DFT results

Fe₃Ni (Immm) was studied in r2SCAN, where its saturation magnetic polarisation Js equals 2.32 T and its electron spin polarisation at εF equals -66 %.
AlFe₈Ti₃ (P3m1) was studied in r2SCAN, where its saturation magnetic polarisation Js equals 1.05 T and its electron spin polarisation at εF equals -2 %.